First-principles data

With HISS, we obtain for Co₂CuPt [P4mm, tetragonal] (remark: another spin order may be lower) a net magnetic moment of 4.20 μB per formula unit. With r2SCAN+D3, we obtain for Cu₂KS₄V [Ama2, orthorhombic] a total magnetic moment per formula unit of 0.00 μB. Calculations on Cu₃GaTi₂ [R-3m, rhombohedral] with DFT-r2SCAN (remark: another spin order may be lower) yield a net magnetic moment of 2.99 μB per formula unit. With DFT-HSE06, we obtain for Mg₂Mn₂S₃Te [R3m, rhombohedral] (remark: another spin order may be lower) a total magnetization of 10.0 μB per formula unit. With DFT-PBEsol, we obtain for Nd₂PtSi₃ [Fmmm, orthorhombic] (remark: 4f moments left out) a magnetic moment of 0.00 μB per formula unit. With r2SCAN+U, we obtain for Cr₃O₂₈Sb₄Tm₉ [P2, monoclinic] (remark: 4f moments left out; the magnetic order is undecided) a total magnetic moment of 9.00 μB per formula unit. With DFT-r2SCAN, we obtain for Fe2IrPd [P4/mmm] a total spin moment per formula unit of 0.00 μB. Calculations on CoF₆Pt [R-3, rhombohedral] with DFT-r2SCAN yield a total magnetization of 3.00 μB per formula unit. With MS-B86bl, we obtain for ZrFe3B2 [P6/mmm] (remark: other calculations of this phase find no net moment) a magnetic moment of 2.56 μB per formula unit. Calculations on Y7Sc4ReN12 [P3m1] with r2SCANh (remark: the magnetic order is undecided) yield a total magnetization of 2.00 μB per formula unit. With r2SCAN+rVV10, we obtain for BeHI [P2₁2₁2₁, orthorhombic] a net magnetic moment of 0.00 μB per formula unit. With r2SCAN-L, we obtain for FeO₆YZn [P312, trigonal] (remark: doubtful; another spin order may be lower) a total magnetization of 2.54 μB per formula unit. With DFT-PBEsol, we obtain for Al₂CLaMn₂ [P4/mmm, tetragonal] (remark: other calculations of this phase find no net moment) a total magnetization of 1.55 μB per formula unit. Calculations on NiPt [P2, monoclinic] with LDA (VWN) yield a total magnetic moment of 0.94 μB/formula unit. Calculations on O₅PtZn₃ [C2/m, monoclinic] with DFT-r2SCAN yield a magnetic moment of 0.00 μB per formula unit. With DFT-PBE, we obtain for trigonal rubidium hexafluorogermanate a magnetic moment per formula unit of 0.00 μB. With DFT-PBEsol, we obtain for CoRu₃V₄ [P4/mmm, tetragonal] (remark: another spin order may be lower) a total spin moment of 1.38 μB/formula unit. With DFT-PBE, we obtain for MgPt [P2₁3, cubic] a magnetic moment of 0.00 μB per formula unit. With DFT-r2SCAN, we obtain for Ca₅Pb₃Sr [Imm2, orthorhombic] a net moment of 0.00 μB/formula unit. Calculations on O₆Pb₂SbV [Amm2, orthorhombic] with WC (remark: another spin order may be lower) yield a magnetic moment of 1.43 μB per formula unit. Calculations on Cu₅FTe₂ [P-1, triclinic] with r2SCAN+rVV10 yield a total magnetic moment per formula unit of 0.00 μB. Calculations on CoFeGe₂Mn₂ [P-6m2, hexagonal] with DFT-PBE (remark: another spin order may be lower) yield a total magnetization of 5.84 μB per formula unit. Calculations on Mn3Co6Ga2Si [P-3m1] with DFT (LDA) (remark: another spin order may be lower) yield a M_tot per f.u. of 13.03 Bohr magnetons. Calculations on BaCaMgP₂ [Cmc2₁, orthorhombic] with DFT-HSE06 yield a total spin moment of 0.00 μB/formula unit. Calculations on KMn₂NS [I4mm, tetragonal] with r2SCAN+rVV10 yield a net magnetic moment of 0.00 μB/formula unit. With DFT-HSE06, we obtain for aluminum arsenate [C222₁, orthorhombic] a total magnetization of 0.00 μB per formula unit. With r2SCAN+rVV10, we obtain for Cd₃Ge₄Te₇ [R3, rhombohedral] a magnetic moment of 0.00 μB/formula unit. With DFT-r2SCAN, we obtain for Ge₂Sc₃ [I-42d, tetragonal] (remark: the magnetic order is undecided) a net magnetic moment of 0.43 μB/formula unit. Calculations on CoP3 [Im-3] with DFT-r2SCAN yield a total spin moment of 0.00 μB/formula unit. With DFT-r2SCAN, we obtain for BiLa₄NOSn [Pmn2₁, orthorhombic] a total magnetic moment per formula unit of 0.00 μB. Calculations on L21 GaMnNi₂ with DFT-PBE yield a total spin moment of 4.13 μB/formula unit. Calculations on Cr23C6-type B₆Co₂₃ with DFT-r2SCAN yield a magnetic moment of 34.57 μB/formula unit.